First-principles data

PBEsol+U+V (U and V by linear response) run on K3CoI5 (Pnma), element: Co finished: largest atomic magnetic moment from PBEsol+U+V = 2.57 μB